Computed values

With HSE06, we obtain for trigonal Ni₂InTe₃ [P3̄m1] a theoretical band gap E_g of 0.00 eV.
With HSE06, we obtain for monoclinic Na₂PaUO₆ [P2₁/c] a theoretical band gap E_g of 3.89 eV.
With HSE06, we obtain for rhombohedral CaGe(BO₃)₂ [R3̄] a theoretical band gap E_g of 6.70 eV.
Calculations on monoclinic SrSnSb₂O₈ [C2/m] with r²SCAN yield a theoretical band gap E_g of 2.25 eV.
Calculations on trigonal MoP₂S₂ [P3m1] with r2SCAN+rVV10 yield a theoretical band gap E_g of 0.76 eV.
With HSE06, we obtain for tetragonal Pd₂SBr₂ [I4₁/amd] a theoretical band gap E_g of 1.96 eV.
With r²SCAN, we obtain for monoclinic PbHClF₂ [P2₁/m] a theoretical band gap E_g of 4.55 eV.
With G0W0 with spin-orbit coupling, we obtain for monoclinic PbTi₂GeW₂O₁₂ [Pc] a theoretical band gap E_g of 3.09 eV.
With r²SCAN, we obtain for hexagonal MnTa₃S₈ [P6₃mc] a theoretical band gap E_g of 0.00 eV.
With LDA, we obtain for Hf2CAs [P63/mmc] a theoretical band gap E_g of 0.00 eV.
With r²SCAN, we obtain for orthorhombic Cs₂TlAs [Amm2] a theoretical band gap E_g of 0.47 eV.
With HSE06, we obtain for Ba2HfO4 [I4/mmm] a theoretical band gap E_g of 4.85 eV.